First-principles data

r²SCAN gives Hf3Cu (space group #123) a mean Bader basin volume (Hf) of 19.7 Å³ and a mean Bader basin volume (Cu) of 18.8 Å³.
r²SCAN gives SrLaAg3 (space group Cmcm) a mean Bader basin volume (Sr) of 20.7 Å³, a mean Bader basin volume (La) of 28.0 Å³ and a mean Bader basin volume (Ag) of 29.9 Å³.